When orthorhombic cobalt indium gallium oxide CoInGaO4 [Imma] is calculated with r2SCAN+U shifted to the HSE06 gap, the calculated onset energy in excess of the band gap Eg is 1.22 eV, the photon energy at which the direct absorption coefficient reaches 10 μm⁻¹ is 4.37 eV, the α_direct at λ = 589 nm is 0.00 per μm and the ideal solar cell efficiency η (thickness L = 0.5 μm, direct absorption) is 1.9 %.